DFT results

Q: What does MACE-MPA-0 (machine-learned potential) give for CaCuAl (I4/mmm, No. 139)?
A: The heat of formation is -0.3 eV atom⁻¹.

Task: estimate the rVV10 result for XeBr2 (I4/mmm, No. 139) (remark: doubtful).
Answer: m_e* 0.50 m0

Task: estimate the HSE06+BSE result for Lu2Si2O7 (C2/m) (at 1.5 GPa) (remark: doubtful).
Answer: binding energy of the lowest Q = 0 exciton 1.058 eV, energy of the lowest optically active exciton 5.487 eV and refractive index at λ = 589 nm from the Bethe–Salpeter equation 1.845
In experiments on Lu2Si2O7 (C2/m), the refractive index is 1.74 (Ce-doped).

Q: What does rMS-RPBEl give for SrPtGa2Si (I4mm, No. 107) (remark: doubtful: it includes the strain energy of another functional's geometry)?
A: The heat of formation is -0.7 eV atom⁻¹.

Task: estimate the MS2 result for dimorphite (As4S3).
Answer: elastic constant C33 6.8 GPa, elastic constant C44 3.3 GPa and elastic constant C66 2.5 GPa

Task: estimate the r²SCAN result for Ca3Pd4Ga7 (C2/m, No. 12).
Answer: stiffness matrix element C46 -2.3 GPa

Q: What does PET-OMat-S+D3(BJ) (machine-learned potential) give for a bismuth-on-tellurium substitution (Bi_Te) (10-fold site) in La2STe2 (Cmc2_1, No. 36) (substituted fraction x = 1/12)?
A: The substitutional energy is 2.2 eV.

Task: estimate the r²SCAN result for Sc2TaC3 (C2/m, No. 12).
Answer: absorption cross section per unit volume of a small sphere in water from 400 to 700 nm 21 μm²/μm³ and absorption cross section per unit volume of a small sphere in water from 700 to 1350 nm 8.7 μm²/μm³

Q: What does r²SCAN give for FeNi3B2 (Fmm2, No. 42)?
A: The shear modulus μ is 107 GPa and the elastic modulus is 282 GPa.

Task: estimate the PBEsol+DMFT result for ZnCu3O4 (Pm-3n).
Answer: largest long-lived d-shell local moment in the paramagnetic state 0.800 μ_B and largest equal-time local magnetic moment of any d shell 0.927 μ_B

Task: estimate the r²SCAN result for HfRh3Al2 (P4/mmm, No. 123).
Answer: n(Hf 5d) per atom summed over filled states 2.8, DOS-weighted average of E − E_F over occupied Hf 5d states -2.81 eV, n(Rh 4d) per atom summed over filled states 8.4, DOS-weighted average of E − E_F over occupied Rh 4d states -3.05 eV, n(Al 3p) per atom summed over filled states 2.1 and DOS-weighted average of E − E_F over occupied Al 3p states -4.20 eV

Q: What does r²SCAN with HSE06 band edges give for a germanium antisite on the beryllium site (Ge_Be) in BeGeN2 (Pna2_1, No. 33) (remark: further charges may be stable)?
A: The ε(2+/0) − E_v is 3.79 eV and the E_c − ε(2+/0) is 1.24 eV.